According to r2SCAN+rVV10, GeNbTe (P4/nmm, #129) has a first-neighbor distance r(Ge–Ge) of 2.56 Å, a nearest-neighbour bond length d(Ge–Nb) of 2.70 Å and a nearest-neighbour bond length d(Nb–Te) of 2.90 Å.
According to r²SCAN, CdF4H2 (Fddd, #70) has a nearest-neighbour bond length d(H–F) of 1.14 Å and a nearest-neighbour bond length d(Cd–F) of 2.31 Å.